First-principles data

Within HSE06+SOC, the interface of In0.3125Ga0.6875As0.4375P0.5625 with In0.4375Al0.5625P (substrate: GaAs0.9375P0.0625(001)) is found to have a conduction-band edge of In0.4375Al0.5625P above that of In0.3125Ga0.6875As0.4375P0.5625 of 0.0497 eV, a valence-band edge of In0.3125Ga0.6875As0.4375P0.5625 above that of In0.4375Al0.5625P of 0.585 eV, a calculated energy gap of In0.3125Ga0.6875As0.4375P0.5625 of 1.55 eV and a calculated energy gap of In0.4375Al0.5625P of 2.18 eV.